LiZnSb (F-43m) | PBEsol | min. optical phonon freq. at Γ (imag. as negative): 153.6 cm-1 | κ_l,avg (300 K): 4.954 W m-1 K-1 | directionally averaged lattice thermal conductivity at 300 K without isotope scattering: 5.030 W m-1 K-1
LuV2O6 (P-1) | r²SCAN+U | formation energy per atom: -2.9 eV per atom